Computed values

Formula & Symmetry & Case & Method & γ [mJ/(mol K²)] \\
\hline
Pd5Sn & C2/m & - & PBEsol+DMFT & 5.520 \\
Ni5GeAs2 & Immm & - & PBEsol+DMFT & 14.600 \\
Ti2Ag3 & I4/mmm & - & PBEsol+DMFT & 27.930 \\
Mg3Y3RhAgAu & P-6 & - & PBEsol+DMFT & 19.089 \\
SnHfMoS6 & P3m1 & - & PBEsol+DMFT & 8.667 \\
BaSrCo4P8 & P4/mmm & at 3 GPa & PBEsol+DMFT & 24.16 \\
MnAl2Sn & P6_3/mmc & - & PBEsol+DMFT & 8.424 \\
Ba2RuAu & R3m & - & PBEsol+DMFT & 8.144 \\
TiZnGa & P-6m2 & (11-20) surface plane, 4.2 Å film & PBEsol+DMFT & 13.308 \\
Hf2CrZn & P4/mmm & - & PBEsol+DMFT & 11.236 \\
Ta4TiPt3 & Cmmm & - & PBEsol+DMFT & 14.208 \\
AuCo2InSn4 & P-3m1 & - & PBEsol+DMFT & 13.960 \\